At the r2SCAN meta-GGA level, orthorhombic Au3 Ni1 Zn1 in Cmcm, no. 63 shows a states at Fermi level with spin-orbit coupling of 0.44 per eV per atom.

At the DFT (PBEsol) level, La2Ir3Ga in R-3m shows a lowest optical phonon at the zone centre (negative if imaginary) of 64.21 cm⁻¹, a resistivity from phonons at 300 K (in the basal plane) of 34.96 μΩ cm, a resistivity from phonons at 300 K (along c) of 34.07 μΩ cm, an electron-phonon coupling constant λ of 0.364 and an electrons' mean free path at 300 K of 5.694 nm.

According to r2SCAN with HSE06 band edges, H$_{i}$ in delafossite AgScO$_{2}$ has a zero phonon line (hole capture at charge -1) of 2.32 eV, a relaxation energy (hole capture at charge -1) of 0.40 eV, a mean phonon energy (hole capture at charge -1) of 60 meV, a lower bound on the Huang Rhys factor (hole capture at charge -1) of 6.7, a classical barrier to nonradiative capture (hole capture at charge -1) of 2.28 eV and an emission peak if radiative (hole capture at charge -1) of 1.91 eV.

According to r2SCAN meta-GGA, cubic Y6 Zn23 in Fm-3m, no. 225 has a plasma frequency of 3.30 eV, a rms Fermi velocity of 4.83 ×10⁵ m/s and a resistivity times mean free path of 23.4 ×10⁻¹⁶ Ω m².

At the r2SCAN meta-GGA level, amorphous Fe$_{0.72}$Nb$_{0.16}$B$_{0.12}$ (remark: a learned potential made the glass) shows a harmonic heat capacity (500 K) of 0.423 J/(g K) and a harmonic heat capacity (600 K) of 0.429 J/(g K).

According to r2SCAN meta-GGA, monoclinic Ag5 Sb1 Se5 in C2/m, no. 12 has a field gradient Vzz (Sb) of 4.84 ×10²¹ V/m², a field gradient's asymmetry (Sb) of 0.85, a quadrupole coupling size (Sb) of 63.6 MHz and a highest NQR line (Sb) of 17.2 MHz.

According to r2SCAN meta-GGA, tetragonal Pt4 Sb4 Zr3 in I-42m, no. 121 has a computed widest gap near the Fermi level of 1.214 eV and a computed gap between filled and empty levels of 1.214 eV.

According to r2SCAN meta-GGA, tetragonal Ag5 Au4 Ge1 in P4/mmm, no. 123 has a shear modulus of 13.0 GPa, a Young's modulus of 37.5 GPa, a Poisson ratio of 0.45, a density of 13.3 g/cm³, a hydrostatic bulk modulus of 116 GPa and a universal anisotropy index of 2.6.

At the r2SCAN meta-GGA level, Sr2MgNbO6 in Fm-3m shows a unscreened plasma energy of free electrons of 2.02 eV, a lowest plasmon of 1.27 eV, a width of clear window above plasmon of 3.29 eV, a sunlight absorbed by an opaque piece of 80 %, a daylight through a 10 nm film of 98 % and a mean interband ε2 from 800 to 2500 nm of 2.1.

At the r2SCAN meta-GGA level, rhombohedral B2 Hf1 Pb1 Se6 in R-3, no. 148 shows a lowest optical phonon at the zone centre (negative if imaginary) of 26.66 cm⁻¹.

At the r2SCAN meta-GGA level, monoclinic La1 Ni1 Zn1 in C2/m, no. 12 (remark: metallic, and in good metals electrons carry most of the heat) shows a bulk over shear modulus of 3.66, a longitudinal sound speed of 3.61 km/s, a transverse sound speed of 1.62 km/s, a mean sound speed of 1.82 km/s, a Debye temperature of 200 K and a minimum lattice thermal conductivity of 0.52 W/(m K).

According to r2SCAN+rVV10, a film of YScO$_{3}$(110) on Sb$_{2}$TeSe$_{2}$(0001) has a work of separation of 0.35 J/m² and a shortest distance across of 3.11 Å.